Simulation summary

Q: What does DFT-HSE06 give for Sr3Br5Cl [P2/m, #10]?
A: The calculated band gap is 5.64 eV.

Q: What does HSE03+SOC give for LiAg2SO4F [P-42m, #111]?
A: The calculated band gap is 2.64 eV.

Q: What does DFT-HSE06 give for AlNbO4 [F-43m]?
A: The calculated band gap is 6.62 eV.

Q: What does DFT-r2SCAN give for Au2HgSiS2Se2 [Fmm2, #42] (remark: doubtful: so small a gap may close between the k-points)?
A: The calculated band gap is 0.03 eV.

Task: estimate the DFT-HSE06 result for Zr2TaIr [P42/mmc, #131].
Answer: calculated band gap 0.00 eV

Task: estimate the r2SCAN+rVV10 result for C6H8FNO2 [P41, #76].
Answer: calculated band gap 5.92 eV

Task: estimate the r2SCANh result for BaLaYHfO6 [P21, #4].
Answer: calculated band gap 5.76 eV

Task: estimate the DFT-HSE06 result for Sc3TiNb3N8 [R-3m, #166].
Answer: calculated band gap 0.00 eV

Q: What does rVV10 give for ZrTe2S6 [C2/m] (-1% biaxial strain in the (001) plane)?
A: The calculated band gap is 0.92 eV.

Q: What does DFT-PBEsol give for CrFe2Ru [I-4m2, #119] (remark: doubtful)?
A: The calculated band gap is 0.00 eV.

Task: estimate the DFT-HSE06 result for TlMg7RhSn15O40 [P1].
Answer: calculated band gap 1.71 eV

Q: What does DFT-HSE06 give for Ba3Cu2Zn2P4 [P-3m1, #164]?
A: The calculated band gap is 0.30 eV.